## CeIn3 (Pm-3m, AuCu3 type, low temperature, antiferromagnetic state)
Measured results
Sommerfeld coefficient: 130 mJ/(mol K²)

## UAgCu4
Measured results
Sommerfeld coefficient: 310 mJ/(mol K²)

## Pd (99.999% pure, fit below 5 K, calorimetric)
Measured results
Sommerfeld coefficient: 9.6 mJ/(mol K²)

## Ta0.17Nb0.33Hf0.17Zr0.17Ti0.17
Measured results
Sommerfeld coefficient: 7.5 mJ/(mol K²)

## Y0.8Ca0.2Ba2Cu3O7 (normal state, overdoped)
Measured results
Sommerfeld coefficient: 25 mJ/(mol K²)

## Ca
Measured results
Sommerfeld coefficient: 2.9 mJ/(mol K²)

## Sc0.757In0.243 (P63/mmc, DO19, in 9.98 T field, spin fluctuations quenched)
Measured results
Sommerfeld coefficient: 10 mJ/(mol K²)

## PdH0.81 (approximate, 1.2 to 4.2 K)
Measured results
Sommerfeld coefficient: 1.5 mJ/(mol K²)

## Pd (Fm-3m, fcc)
Measured results
Sommerfeld coefficient: 9.4 mJ/(mol K²)

## Ni0.3333TiS2
Measured results
Sommerfeld coefficient: 10 mJ/(mol K²)

## Cu (fcc)
Measured results
Sommerfeld coefficient: 0.67 mJ/(mol K²)

## Nb3Ge (Pm-3n, A15)
Measured results
Sommerfeld coefficient: 30 mJ/(mol K²)

## UGa3 (Pm-3m, AuCu3 type, approximate value)
Measured results
Sommerfeld coefficient: 50 mJ/(mol K²)

## In
Measured results
Sommerfeld coefficient: 1.7 mJ/(mol K²)

## (La0.925Ca0.075)2CuO4 (normal state)
Measured results
Sommerfeld coefficient: 17 mJ/(mol K²)

## CdCNi3 (Pm-3m, cubic anti-perovskite)
Measured results
Sommerfeld coefficient: 18 mJ/(mol K²)

## Th0.9989U0.0011
Measured results
Sommerfeld coefficient: 4.6 mJ/(mol K²)

## TiBe2 (Fd-3m, cubic Laves phase, fit with spin-fluctuation T^2 lnT term)
Measured results
Sommerfeld coefficient: 51 mJ/(mol K²)

## Mo0.7Re0.3 (bcc)
Measured results
Sommerfeld coefficient: 4.1 mJ/(mol K²)

## U2Os3Al9 (Cmcm, Y2Co3Ga9 type, extrapolated to 0 K from paramagnetic regime above Néel temperature)
Measured results
Sommerfeld coefficient: 239 mJ/(mol K²)

## UNiSn (5f part, ThNiSn subtracted, extrapolated to 0 K in antiferromagnetic phase)
Measured results
Sommerfeld coefficient: 19 mJ/(mol K²)

## Ti
Measured results
Sommerfeld coefficient: 3.3 mJ/(mol K²)

## LaB6 (Pm-3m, CaB6 type)
Measured results
Sommerfeld coefficient: 2.6 mJ/(mol K²)

## CeZn (Pm-3m, CsCl type, low-temperature value, magnetically ordered state)
Measured results
Sommerfeld coefficient: 19 mJ/(mol K²)

## Cu0.65Ti0.35 (amorphous, melt-spun ribbon)
Measured results
Sommerfeld coefficient: 3.5 mJ/(mol K²)

## In
Measured results
Sommerfeld coefficient: 1.8 mJ/(mol K²)

## PrRu4Sb12 (filled skutterudite)
Measured results
Sommerfeld coefficient: 59 mJ/(mol K²)

## Mo0.59C0.41 (Fm-3m, α, B1 (NaCl type), nominal composition; small amount of η phase; from entropy balance at Tc)
Measured results
Sommerfeld coefficient: 2.6 mJ/(mol K²)

## LaIn3
Measured results
Sommerfeld coefficient: 6.3 mJ/(mol K²)

## Sn (low-temperature linear term, rough value)
Measured results
Sommerfeld coefficient: 1.8 mJ/(mol K²)

## V3Ga (Pm-3n, A15)
Measured results
Sommerfeld coefficient: 97 mJ/(mol K²)

## TlV6S8 (P63, polycrystal, Nb3Te4 type, approximate, large error from narrow normal-state fit range)
Measured results
Sommerfeld coefficient: 160 mJ/(mol K²)